Al$_{4}$NPAs$_{2}$ (space group I$\bar{4}$); DFT (r2SCAN); formation energy from the elements: -0.76 eV/atom
LuCuGa$_{2}$ (space group Cmcm); DFT (r2SCAN); formation energy from the elements: -0.52 eV/atom
In3Ga5Se5S3 (space group P3m1); r2SCAN+D3(BJ); formation energy from the elements: -0.69 eV/atom
Y$_{3}$PN$_{5}$ (space group I4/mcm); DFT (r2SCAN); formation energy from the elements: -1.46 eV/atom
MgYCo$_{3}$Cu (space group R3m); DFT (r2SCAN); formation energy from the elements: -0.14 eV/atom
MgYAu$_{2}$ (space group P4/mmm); hybrid DFT (HSE06); formation energy from the elements: -0.73 eV/atom
CuAu-type LiBi; DFT (LDA); formation energy from the elements: -0.43 eV/atom
Y$_{1.25}$Zr$_{3.75}$Ge$_{3}$ (space group P6$_{3}$/mcm), randomly mixed alloy; DFT (r2SCAN); formation energy from the elements: -0.83 eV/atom